First-principles data

Compound  Space group  Theory  Result
HfS8Zr3  R-3m, no. 166  r2SCAN  unit cell volume (hexagonal axes) 702.9 Å³; number of formula units Z 3
CdMg3O6Zn2  Cm, no. 8  PET-OMat-S (machine-learned potential)  unit-cell volume 312.1 Å³; number of formula units Z 2
CoFe2Ni2  I4mm, no. 107  MEAM (force field)  cell volume 114.0 Å³; number of formula units Z 2; volume per atom 11.40 Å³
rhombohedral perovskite AlBiO3  -  r2SCANh  cell volume V (hexagonal axes) 331.8 Å³; number of formula units Z 6